[r²SCAN] Pb2SeTe in P4/mmm: cell volume = 129.4 Å³, number of formula units Z = 1, volume per atom = 32.34 Å³
[WC] CsCl-type ruthenium aluminide: cell volume = 26.64 Å³, number of atoms in the cell = 2, volume per atom = 13.32 Å³
[WC] GeSb₂Se₂Te₂ in I4̄m2, tetragonal: cell volume (14 atoms) = 407.2 Å³
[HSE06+D3] Cs₃SbSe₄ in Pnma, orthorhombic: cell volume (Z = 4) = 1212 Å³, volume per atom = 37.87 Å³
[SevenNet-l3i5 (machine-learned potential)] Au2Pd2In in C2/m: cell volume = 175.8 Å³, number of formula units Z = 2
[rev-vdW-DF2] Pb₅S₂I₆ in C2/m, monoclinic: cell volume = 939.0 Å³, number of formula units Z = 2
[HSE06] LiAg₂CeF₆ in Fm3̄m, cubic: cell volume = 611.6 Å³, number of atoms in the cell = 40, volume per atom = 15.29 Å³
[rev-vdW-DF2] MgZn₂Sn₃O₆ in P4mm, tetragonal: cell volume = 208.3 Å³, number of formula units Z = 1